Simulation summary

BaLaCuSe<sub>2</sub>S (Cmcm) by r2SCAN with spin–orbit coupling → 900 K intrinsic carrier concentration 2.4e+16 cm^-3
Cu2InGaSe4 (I-4) by r2SCAN with spin–orbit coupling (remark: The undoped crystal's own electrons and holes change the coefficient by 10 μV/K or more up to 10¹⁹ per cm³ at 600 K and up to 10²⁰ at 900 K, and the second set's often at heavier doping and lower temperature too. Those values, of which some even have their sign reversed, hang on the gap, and on giving electrons and holes the same relaxation time. r2SCAN usually makes a gap too narrow. HSE06 gives these bands a gap of 1.03 eV) → 300 K intrinsic carrier concentration 1.5e+16 cm^-3, 600 K intrinsic carrier concentration 7.7e+17 cm^-3, 900 K intrinsic carrier concentration 4e+18 cm^-3
Li3PrSb2 (P-3m1, trigonal) by r2SCAN with spin–orbit coupling (remark: The undoped crystal's own electrons and holes change the coefficient by 10 μV/K or more up to 10¹⁹ per cm³ at 300 K, up to 10²⁰ at 600 K and up to 10²⁰ at 900 K, and the second set's often at heavier doping and lower temperature too. Those values, of which some even have their sign reversed, hang on the overlap, and on giving electrons and holes the same relaxation time. r2SCAN can close a real gap. In the DFT code and without spin-orbit coupling, HSE06 gives these bands a gap of 0.07 eV) → 300 K intrinsic carrier concentration 3.2e+19 cm^-3, 600 K intrinsic carrier concentration 5.3e+19 cm^-3, 900 K intrinsic carrier concentration 8.5e+19 cm^-3
trigonal SrGe<sub>2</sub> by HSE06 with spin–orbit coupling → 300 K intrinsic carrier concentration 1.6e+20 cm^-3, 600 K intrinsic carrier concentration 1.8e+20 cm^-3, 900 K intrinsic carrier concentration 2.2e+20 cm^-3
Ba<sub>3</sub>(BO<sub>3</sub>)P (P6<sub>3</sub>/mmc) by r2SCAN with spin–orbit coupling → 900 K intrinsic carrier concentration 6.4e+15 cm^-3
HoB<sub>4</sub> (P4/mbm) by r2SCAN with spin–orbit coupling (remark: The undoped crystal's own electrons and holes change the coefficient by 10 μV/K or more up to 10²¹ per cm³ at 300 K, up to 10²¹ at 600 K and up to 10²¹ at 900 K, and the second set's often at heavier doping and lower temperature too. Those values hang on the overlap, and on giving electrons and holes the same relaxation time. r2SCAN can close a real gap) → 300 K intrinsic carrier concentration 8.6e+20 cm^-3, 600 K intrinsic carrier concentration 9.1e+20 cm^-3, 900 K intrinsic carrier concentration 9.9e+20 cm^-3
BeZnSn2As4 (I-4) by HSE06 with spin–orbit coupling → 600 K intrinsic carrier concentration 3.5e+14 cm^-3, 900 K intrinsic carrier concentration 3.4e+16 cm^-3
AgAu<sub>3</sub>S<sub>2</sub> (R-3m) by r2SCAN with spin–orbit coupling → 900 K intrinsic carrier concentration 5.5e+15 cm^-3
Tl<sub>2</sub>Te<sub>3</sub> (C2/c) by r2SCAN with spin–orbit coupling (remark: The undoped crystal's own electrons and holes change the coefficient by 10 μV/K or more up to 10¹⁸ per cm³ at 600 K and up to 10¹⁹ at 900 K, and the second set's often at heavier doping and lower temperature too. Those values, of which some even have their sign reversed, hang on the gap, and on giving electrons and holes the same relaxation time. r2SCAN usually makes a gap too narrow. HSE06 gives these bands a gap of 0.68 eV) → 300 K intrinsic carrier concentration 5.9e+14 cm^-3, 600 K intrinsic carrier concentration 3.5e+17 cm^-3, 900 K intrinsic carrier concentration 4.7e+18 cm^-3
Ag<sub>3</sub>CrO<sub>4</sub>Cl (P4/nmm) by r2SCAN with spin–orbit coupling (remark: The undoped crystal's own electrons and holes change the coefficient by 10 μV/K or more up to 10¹⁸ per cm³ at 900 K, and the second set's often at heavier doping and lower temperature too. Those values hang on the gap, and on giving electrons and holes the same relaxation time. r2SCAN usually makes a gap too narrow. HSE06 gives these bands a gap of 2.25 eV) → 900 K intrinsic carrier concentration 1.9e+17 cm^-3
TiPdSi (Pnma) by HSE06 with spin–orbit coupling → 300 K intrinsic carrier concentration 1.5e+20 cm^-3, 600 K intrinsic carrier concentration 2.5e+20 cm^-3, 900 K intrinsic carrier concentration 4.1e+20 cm^-3
CrGa<sub>4</sub> (Im-3m) by r2SCAN with spin–orbit coupling (remark: The undoped crystal's own electrons and holes change the coefficient by 10 μV/K or more up to 10²¹ per cm³ at 300 K, up to 10²¹ at 600 K and up to 10²¹ at 900 K, and the second set's often at heavier doping and lower temperature too. Those values hang on the overlap, and on giving electrons and holes the same relaxation time. HSE06 gives these bands no gap) → 300 K intrinsic carrier concentration 2.3e+20 cm^-3, 600 K intrinsic carrier concentration 2.7e+20 cm^-3, 900 K intrinsic carrier concentration 3.3e+20 cm^-3
ordered CuIn<sub>0.5</sub>Ga<sub>0.5</sub>O<sub>2</sub> (P-3m1) by r2SCAN with spin–orbit coupling (remark: The undoped crystal's own electrons and holes change the coefficient by 10 μV/K or more up to 10¹⁸ per cm³ at 600 K and up to 10¹⁹ at 900 K, and the second set's often at heavier doping and lower temperature too. Those values, of which some even have their sign reversed, hang on the gap, and on giving electrons and holes the same relaxation time. r2SCAN usually makes a gap too narrow. HSE06 gives these bands a gap of 1.86 eV) → 600 K intrinsic carrier concentration 1.1e+17 cm^-3, 900 K intrinsic carrier concentration 2.5e+18 cm^-3
Cu<sub>2</sub>MgSnTe<sub>4</sub> (I-4) by HSE06 with spin–orbit coupling → 300 K intrinsic carrier concentration 2.8e+14 cm^-3, 600 K intrinsic carrier concentration 1.7e+17 cm^-3, 900 K intrinsic carrier concentration 2.1e+18 cm^-3
ScTaCo<sub>2</sub>Sb<sub>2</sub> (Pmn2<sub>1</sub>) by HSE06 with spin–orbit coupling → 600 K intrinsic carrier concentration 1.3e+15 cm^-3, 900 K intrinsic carrier concentration 1.5e+17 cm^-3
TlC3H2S (P-1) by r2SCAN with spin–orbit coupling → 900 K intrinsic carrier concentration 7.4e+15 cm^-3
MoO<sub>3</sub> (Pc) by r2SCAN with spin–orbit coupling → 900 K intrinsic carrier concentration 2.2e+16 cm^-3
Sr<sub>3</sub>TeS<sub>2</sub> (P-3m1) by r2SCAN with spin–orbit coupling → 900 K intrinsic carrier concentration 2.3e+15 cm^-3
Sn<sub>2</sub>Te<sub>5</sub> (C2/m) by r2SCAN with spin–orbit coupling (remark: The undoped crystal's own electrons and holes change the coefficient by 10 μV/K or more up to 10¹⁸ per cm³ at 300 K, up to 10¹⁹ at 600 K and up to 10¹⁹ at 900 K, and the second set's often at heavier doping and lower temperature too. Those values hang on the gap, and on giving electrons and holes the same relaxation time. r2SCAN usually makes a gap too narrow. HSE06 gives these bands a gap of 0.32 eV) → 300 K intrinsic carrier concentration 2.1e+17 cm^-3, 600 K intrinsic carrier concentration 2.3e+18 cm^-3, 900 K intrinsic carrier concentration 9.6e+18 cm^-3
BaAgSeF (P4/nmm) by r2SCAN with spin–orbit coupling → 900 K intrinsic carrier concentration 2e+15 cm^-3
ZrGeTe<sub>4</sub> (Cmc2<sub>1</sub>) by HSE06 with spin–orbit coupling → 300 K intrinsic carrier concentration 5.5e+13 cm^-3, 600 K intrinsic carrier concentration 8.5e+16 cm^-3, 900 K intrinsic carrier concentration 1.5e+18 cm^-3
YbMg<sub>2</sub>Sb<sub>2</sub> (P-3m1) by HSE06 with spin–orbit coupling → 600 K intrinsic carrier concentration 5.5e+16 cm^-3, 900 K intrinsic carrier concentration 1.5e+18 cm^-3
BaCu<sub>2</sub>Se<sub>2</sub> (I4/mmm) by r2SCAN with spin–orbit coupling (remark: The undoped crystal's own electrons and holes change the coefficient by 10 μV/K or more up to 10¹⁸ per cm³ at 600 K and up to 10¹⁹ at 900 K, and the second set's often at heavier doping and lower temperature too. Those values, of which some even have their sign reversed, hang on the gap, and on giving electrons and holes the same relaxation time. r2SCAN usually makes a gap too narrow. HSE06 gives these bands a gap of 1.16 eV) → 300 K intrinsic carrier concentration 1e+14 cm^-3, 600 K intrinsic carrier concentration 2.2e+17 cm^-3, 900 K intrinsic carrier concentration 3.6e+18 cm^-3
ordered BaAgAs<sub>0.5</sub>P<sub>0.5</sub> (P-6m2) by HSE06 with spin–orbit coupling → 600 K intrinsic carrier concentration 3e+16 cm^-3, 900 K intrinsic carrier concentration 7.7e+17 cm^-3